[r2SCAN] AlB2-type lutetium diboride (space group P6/mmm) (remark: without LO-TO splitting): highest zone-center phonon frequency = 685 cm⁻¹
[PBEsol] zinc-blende BP (space group F-43m), at 8 GPa: mean lattice thermal conductivity at 300 K = 646.1 W/(m K), mean lattice thermal conductivity at 300 K with a single isotope of each element = 742.4 W/(m K) [observed: BP (cubic, F-43m) at ambient pressure: thermal conductivity 500 W/(m K) (298 K)]